AgTaO3 in C2/m, +1.6% biaxial strain in the (010) plane, other dimensions held / r2SCAN meta-GGA / minimum optical phonon frequency ω_min at the Γ point (imaginary modes negative): 38.91 1/cm / relative permittivity ε_r (electronic contribution, averaged over directions): 4.627 / long-wavelength refractive index n_∞ averaged over polarisation directions: 2.151
Ir₅La₈Sr in No. 12, (302̄)-oriented surface / r2SCAN meta-GGA / surface formation energy: 0.6 J/m2
HgCu₂SiTe₃S in No. 8, S-site N, in the growth limit that most favours this defect / r2SCAN+rVV10 with HSE06 band edges / defect formation energy at the valence band maximum (q = 0): 3.14 eV / defect formation energy at the valence band maximum (q = -1): 3.16 eV
Pt₂La₃Ca in No. 26, neutral La vacancy (site 1 of 3), 24-site supercell / HSE06 hybrid DFT / electronic density of states near the Fermi level (within about 0.4 eV): 0.730 states/eV per atom